DFT results

At the r2SCAN+rVV10 level, C20H32CoN6O12 (P-1) shows an effective mass of electrons of 4.50 m_e. At the r2SCAN + SOC level, Cs3BaCa2Cl9 (P-3m1) shows a valence-band spin splitting of 0.00 meV, a spin-splitting parameter α of the valence band of 0.00 eV Å, an energy separation of the spin-split conduction bands of 0.00 meV and a conduction-band spin-splitting constant α of 0.00 eV Å. At the HSE level, O 1s in perovskite lanthanum scandate shows an electron binding energy with the valence band edge Ev taken as zero of 525.96 eV. At the r²SCAN level, MnFe (Pm3̄m, #221) shows a ρ of 7.26 g/cm^3, a decomposition energy (negative if stable) of 133 meV/atom, an E_coh per atom of 3.81 eV/atom and a Fermi-level density of states of 0.52 per eV per atom. According to r²SCAN, LaMn₄Si₂ (Cmmm, #65) has a density of states at the Fermi level of 0.53 per eV per atom. According to BEEF-vdW, nickel has a density of electronic states g(E) within roughly 0.4 eV on either side of the Fermi level of 1.517 states/eV per atom, a spin polarisation of the electronic states near the Fermi level of -72.30 % and a maximum atom-resolved spin moment of 0.657 μ_B. Experimentally, it has an ordered moment of 0.6 μB (fcc, for Ni, 0 K, neutron diffraction). At the HSEsol level, TlPbBr₃ (Cmcm, #63) shows an enthalpy of formation of -0.95 eV/atom. At the PBEsol+DMFT at 600 K with a fixed double counting level, TiNb₃VTe₄ (Cm, #8) (double counting: fixed, bands: pbesol, kelvin: 600) shows a minimum of the magnetic-ion character at the VBM and at the CBM (DMFT, 0 if gapless or if the gap is set by a wide band) of 0.00 %.